{"compound": "Cu2TiS3", "space_group": "No. 9", "method": "r2SCAN", "electron density of states mass [m_e]": 2.4, "effective density of conduction states at 300 K [per cm³]": 9.5e+19, "distance to the next conduction band [eV]": 0.31, "hole mass [m_e]": 1.3, "hole density of states mass [m_e]": 2.1, "effective density of valence states at 300 K [per cm³]": 7.4e+19}
{"compound": "LiBa2GaO4", "space_group": "No. 11", "method": "r2SCAN", "electron density of states mass [m_e]": 0.96, "effective density of conduction states at 300 K [per cm³]": 2.4e+19, "distance to the next conduction band [eV]": 0.59, "hole mass [m_e]": 2.5, "hole density of states mass [m_e]": 5.1, "effective density of valence states at 300 K [per cm³]": 2.9e+20}